[r2SCAN+U+rVV10 shifted to the HSE06 gap] NaBiMn2Cl8 (P2/m, No. 10): onset of direct absorption at 1 per μm = 4.04 eV, calculated onset above band gap = 0.10 eV, onset of direct absorption at 10 per μm = 4.35 eV, direct absorption at 589 nm = 0.00 per μm, efficiency of an ideal solar cell 0.5 μm thick by direct absorption = 0.0 %